DFT results

- tetragonal As4 Ge2 Hg1 Zn1 in I-4, No. 82, (1 0 1) facet: DFT (r2SCAN) E_surf 0.64 J m⁻²
- orthorhombic Ag1 Ge2 P3 in Cmc21, No. 36, (0 0 1) facet: DFT (r2SCAN) (remark: may be polar) E_surf 0.59 J m⁻²
- Si2CGe in C2, (100) surface, 12.0 Å film: DFT-LDA (remark: doubtful: it includes the strain energy of another functional's geometry) E_surf 1.35 J m⁻²
- orthorhombic titanium molybdenum boride (Ti3Mo3B4) in Amm2, No. 38, (1 2 2) facet: DFT (r2SCAN) E_surf 3.06 J m⁻²